DFT results

Formula  Symmetry  System  Theory  Remark  Result
1T-chromium diselenide  -  -  r2SCAN+rVV10  -  vibrational free energy (50 K) 28 meV/atom; vibrational free energy (100 K) 24 meV/atom; vibrational free energy (200 K) 3 meV/atom; vibrational free energy (298 K) -29 meV/atom; vibrational free energy (600 K) -170 meV/atom; vibrational free energy (1000 K) -416 meV/atom
CdCu2SiTe2S2  Fmm2, #42  P_Si  HSE  further charges may be stable  transition level above valence band (+1/-1) 0.81 eV; transition level below conduction band (+1/-1) 0.36 eV
Sc2HfInC  P4/mmm  +1.5% uniaxial strain along [110], other dimensions held  MACE-MPA-0 (machine-learned potential)  -  lowest optical phonon at the zone centre (negative if imaginary) 77.47 cm⁻¹
CuSr2O2Br  R-3m, #166  Va_Br  r2SCAN with HSE06 band edges  -  transition level above valence band (+1/0) 2.73 eV; transition level below conduction band (+1/0) 1.46 eV
La4PTe2S  P2/m  -  HSE  -  volume 29.9 Å³ per atom
C9H11Br2NO5  P-1  -  r2SCAN+rVV10  -  mean Bader charge (C) 0.32 e; mean Bader charge (H) 0.12 e; mean Bader charge (O) -0.90 e; mean Bader charge (N) 0.50 e; mean Bader charge (Br) -0.10 e
CrW2HfN2  P4mm, #99  -  optB88-vdW  -  theoretical band gap 0.00 eV
paraelectric LN  -  holes  r2SCAN + spin-orbit coupling  -  Seebeck coefficient at 300 K (doping 1e+18 per cm³) 742 μV/K; Seebeck coefficient at 300 K (doping 1e+19 per cm³) 544 μV/K; Seebeck coefficient at 300 K (doping 1e+20 per cm³) 347 μV/K; Seebeck coefficient at 300 K (doping 1e+21 per cm³) 166 μV/K